First-principles data

| Crystal | Space group | Functional | Result |
|---|---|---|---|
| YSc2NiCu2Al3 | Amm2, #38 | r2SCAN | principal component of the electric field gradient at the nickel site -2.24 ×10²¹ V/m²; η of the EFG at Ni 0.32; magnitude of CQ(Ni) 8.78 MHz; position of the highest-frequency peak in the nickel NQR spectrum 4.46 MHz; principal component of the electric field gradient at the copper site 2.30 ×10²¹ V/m²; η of the EFG at Cu 0.16 |
| Sc5MgZr4 intermetallic | P4/mmm, #123 | r2SCAN | principal component of the electric field gradient at the magnesium site -0.51 ×10²¹ V/m²; η of the EFG at Mg 0.00; magnitude of CQ(Mg) 2.47 MHz; position of the highest-frequency peak in the magnesium NQR spectrum 0.741 MHz |
| Ba2LaMoO6 (barium lanthanum molybdenum oxide) | C2/m, #12 | r2SCAN+U | principal component of the electric field gradient at the barium site -3.56 ×10²¹ V/m²; η of the EFG at Ba 0.29; magnitude of CQ(Ba) 20.3 MHz; position of the highest-frequency peak in the barium NQR spectrum 10.3 MHz; principal component of the electric field gradient at the lanthanum site -6.93 ×10²¹ V/m²; η of the EFG at La 0.78 |
| La2RuGa2 | C2/m | r2SCAN | principal component of the electric field gradient at the ruthenium site 3.50 ×10²¹ V/m²; η of the EFG at Ru 0.19; magnitude of CQ(Ru) 38.9 MHz; position of the highest-frequency peak in the ruthenium NQR spectrum 11.6 MHz |
| Y2Ir3GaSi4 (yttrium iridium gallium silicide) | P-4m2, #115 | r2SCAN | principal component of the electric field gradient at the yttrium site 4.68 ×10²¹ V/m²; η of the EFG at Y 0.33; principal component of the electric field gradient at the gallium site -4.38 ×10²¹ V/m²; η of the EFG at Ga 0.00; magnitude of CQ(Ga) 18.1 MHz; position of the highest-frequency peak in the gallium NQR spectrum 9.05 MHz |
| La8AsTe4S3 | R-3m, #166 | r2SCAN+rVV10 | principal component of the electric field gradient at the arsenic site 0.50 ×10²¹ V/m²; η of the EFG at As 0.00; magnitude of CQ(As) 3.78 MHz; position of the highest-frequency peak in the arsenic NQR spectrum 1.89 MHz; principal component of the electric field gradient at the sulfur site 0.27 ×10²¹ V/m²; η of the EFG at S 0.54 |
| Tl2PbNp3O12 (thallium lead neptunium oxide) | C2/m, #12 | r2SCAN+U | principal component of the electric field gradient at the thallium site -9.18 ×10²¹ V/m²; η of the EFG at Tl 0.63; principal component of the electric field gradient at the lead site -12.8 ×10²¹ V/m²; η of the EFG at Pb 0.74 |
| Ba2SrZn2P4 (barium strontium zinc phosphide) | C2/m, #12 | r2SCAN+rVV10 | principal component of the electric field gradient at the barium site -1.24 ×10²¹ V/m²; η of the EFG at Ba 0.63; magnitude of CQ(Ba) 7.10 MHz; position of the highest-frequency peak in the barium NQR spectrum 3.78 MHz; principal component of the electric field gradient at the strontium site -4.39 ×10²¹ V/m²; η of the EFG at Sr 0.82 |
| calcium carbide | C2/m, #12 | r2SCAN | principal component of the electric field gradient at the calcium site -3.82 ×10²¹ V/m²; η of the EFG at Ca 0.01; magnitude of CQ(Ca) 3.77 MHz; position of the highest-frequency peak in the calcium NQR spectrum 0.808 MHz; principal component of the electric field gradient at the carbon site -7.13 ×10²¹ V/m²; η of the EFG at C 0.00 |
| LaNb2Ir2 intermetallic | I4/mmm, #139 | r2SCAN | principal component of the electric field gradient at the lanthanum site 5.63 ×10²¹ V/m²; η of the EFG at La 0.00; magnitude of CQ(La) 28.0 MHz; position of the highest-frequency peak in the lanthanum NQR spectrum 6.01 MHz; principal component of the electric field gradient at the niobium site 7.93 ×10²¹ V/m²; η of the EFG at Nb 0.00 |
| Hg2Cr2O8·H2O | C2/c, #15 | r2SCAN+rVV10 | principal component of the electric field gradient at the chromium site -1.18 ×10²¹ V/m²; η of the EFG at Cr 0.52; magnitude of CQ(Cr) 4.26 MHz; position of the highest-frequency peak in the chromium NQR spectrum 2.22 MHz; principal component of the electric field gradient at the hydrogen site 3.78 ×10²¹ V/m²; η of the EFG at H 0.12 |
| Cs3Pu2HfTe6 (cesium plutonium hafnium telluride) | C2/m, #12 | r2SCAN+rVV10 | principal component of the electric field gradient at the hafnium site -2.65 ×10²¹ V/m²; η of the EFG at Hf 0.42; magnitude of CQ(Hf) 216 MHz; position of the highest-frequency peak in the hafnium NQR spectrum 45.5 MHz |